crystal; symmetry; functional; on-site magnetic moment m_Ni [μB]
tetragonal V5Mo4Ni; P4/mmm; DFT-r2SCAN; 0.39